First-principles data

We ran HSE06+SOC on holes in CaBi2Se4 [R-3m] and found that its absolute Seebeck coefficient S(T = 900 K) at doping level N = 1e+19 cm⁻³ is 342 uV/K and its absolute Seebeck coefficient S(T = 900 K) at doping level N = 1e+20 cm⁻³ is 180 uV/K.
We ran r²SCAN with HSE06 band edges on Ca-site Nd in As1 Ca4 O1 P1 [I4mm, No. 107] (site 2a at 0 0 0.35, in the growth that favours it most) and found that its charge-state +1 formation energy (E_F at the VB maximum) is -1.14 eV, its charge-state 0 formation energy (E_F at the VB maximum) is 0.81 eV and its charge-state -1 formation energy (E_F at the VB maximum) is 3.08 eV.
When In1 Ti2 [Cmcm, No. 63] (-2.25% biaxial strain in the (001) plane) is calculated with PBEsol, the lowest optical phonon frequency at Γ (imaginary shown as negative) is 24.61 cm^-1.
When C1 F2 Na1 O3 Y1 [Pnma, No. 62] is calculated with r²SCAN, the square root of the a-axis mean-square displacement of Na at 298 K is 0.112 Å, the b-axis RMS displacement of Na at 298 K is 0.170 Å, the 298 K rms displacement ⟨u_c²⟩^(1/2) of sodium atoms is 0.098 Å, the square root of the a-axis mean-square displacement of Y at 298 K is 0.070 Å, the b-axis RMS displacement of Y at 298 K is 0.080 Å and the 298 K rms displacement ⟨u_c²⟩^(1/2) of yttrium atoms is 0.075 Å.
When TlAgHfSe2S [P21/m] is calculated with r²SCAN+rVV10, the unsigned quadrupole coupling constant (QCC) of Hf is 722 MHz, the highest-frequency Hf NQR line is 145 MHz, the sulfur electric field gradient (V_zz) is -1.44 ×10²¹ V/m², the quadrupole asymmetry parameter for sulfur is 0.71, the unsigned quadrupole coupling constant (QCC) of S is 2.41 MHz and the highest-frequency S NQR line is 1.30 MHz.
We ran r²SCAN+rVV10 with HSE06 band edges on Ca on the Al site in Al2 Ca1 Te4 [P4/nbm, No. 125] (site 2d at 0.75 0.25 0.5) (remark: further charges may be stable) and found that its acceptor ionization energy (0/−) is 0.27 eV and its transition level ε(0/−) measured down from the CBM is 1.71 eV.
We ran r²SCAN on CaZn2As2 [P-3m1] and found that its 298 K rms displacement ⟨u_c²⟩^(1/2) of calcium atoms is 0.100 Å, its root-mean-square displacement of calcium perpendicular to the c axis at 298 K is 0.098 Å, its 298 K rms displacement ⟨u_c²⟩^(1/2) of zinc atoms is 0.110 Å, its root-mean-square displacement of zinc perpendicular to the c axis at 298 K is 0.102 Å, its 298 K rms displacement ⟨u_c²⟩^(1/2) of arsenic atoms is 0.089 Å and its root-mean-square displacement of arsenic perpendicular to the c axis at 298 K is 0.084 Å.
We ran LDA on ZnSnBr6 [R-3] and found that its ΔH_f is -0.95 eV per atom.
We ran r²SCAN+rVV10 on KNaAgSb [P21/m] and found that its convex hull distance ΔE_hull is 5 meV per atom, its cohesion energy is 2.45 eV per atom, its calculated density is 4.12 g/cm^3 and its formation enthalpy with spin-orbit coupling is -0.447 eV per atom.
We ran r²SCAN+rVV10 on H1 K1 Sn1 [P2_1/m, No. 11] and found that its NN Sn–H separation is 1.81 Å and its NN K–H separation is 2.68 Å.
When Co6 Ge5 Y3 [Pmmn, No. 59] is calculated with r²SCAN, the average Y Bader charge is 1.71 e, the average Co Bader charge is -0.30 e and the average Ge Bader charge is -0.66 e.
We ran DD-RSH-CAM on Zr on Mg's site in MgZn7Se8 [F-43m] (remark: further charges may be stable) and found that its PL FWHM (300 K, hole capture, initial charge +1) is 0.30 eV.
When x-dicalcium silicate is calculated with r²SCAN, the m_e* is 0.53 m_e.
We ran r²SCAN with HSE06 band edges on O-site F in Ba2 Dy1 O6 Sb1 [Fm-3m, No. 225] and found that its zero-phonon transition energy for hole capture by the q = -1 defect is 3.81 eV, its reorganisation energy λ for hole capture by a centre of charge -1 is 1.52 eV, its mean energy of the phonons coupled to hole capture by a centre of charge -1 is 55 meV, its S (Huang–Rhys, lower bound) for h⁺ capture at q = -1 is 27.7 and its peak emission energy E_em for hole capture at charge -1 (if radiative) is 2.29 eV.
We ran r²SCAN on Co1 Fe2 V1 [F-43m, No. 216] and found that its ΔH_f is -0.10 eV per atom.
We ran r²SCAN+rVV10 with HSE06 band edges on Al-site Si in Al1 In3 Sb4 [I-42m, No. 121] (in the growth that favours it most) and found that its charge-state +1 formation energy (E_F at the VB maximum) is 0.25 eV, its charge-state 0 formation energy (E_F at the VB maximum) is 1.08 eV and its charge-state -1 formation energy (E_F at the VB maximum) is 2.58 eV.
When Ca2 Co1 La1 Sr1 [P4/mmm, No. 123] is calculated with r²SCAN, the calculated density is 3.31 g/cm^3.
When Al3 Pd1 Rh2 [P4/mmm, No. 123] is calculated with r²SCAN, the average Rh Bader charge is -2.18 e, the average Pd Bader charge is -1.64 e and the average Al Bader charge is 2.00 e.
When Pd2Al5 [C2/c] is calculated with r²SCAN, the ω_p is 4.44 eV, the rms Fermi velocity ⟨v_F²⟩^(1/2) is 7.55 ×10⁵ m/s, the electrical resistivity times electron MFP is 20.4 ×10⁻¹⁶ Ω m², the minimum plasma frequency is 3.84 eV, the maximum plasma frequency is 4.82 eV and the best-axis ρλ is 17.9 ×10⁻¹⁶ Ω m².
We ran HSE06 on B2 La1 N1 Rh2 [I4/mmm, No. 139] and found that its electronic density of states near the Fermi level (within about 0.4 eV) is 0.117 states/eV per atom.
We ran PBEsol on RbGaF4 [P4/mmm] and found that its lowest optical phonon frequency at Γ (imaginary shown as negative) is 40.41 cm^-1.
We ran r²SCAN with HSE06 band edges on Sn-site Sb in wurtz-kesterite Li2ZnSnSe4 and found that its PL FWHM (300 K, hole capture, initial charge 0) is 0.36 eV.
We ran r²SCAN on the (100) surface of Cu3Zn2Al [Cmmm] and found that its γ_surf is 1.36 J/m2.
When an O interstitial in Be1 O4 Zn3 [Pmn2_1, No. 31] (in the growth that favours it most) is calculated with r²SCAN with HSE06 band edges (remark: further charges may be stable), the charge-state +1 formation energy (E_F at the VB maximum) is 2.05 eV, the charge-state 0 formation energy (E_F at the VB maximum) is 2.99 eV, the charge-state -1 formation energy (E_F at the VB maximum) is 6.12 eV and the charge-state -2 formation energy (E_F at the VB maximum) is 9.20 eV.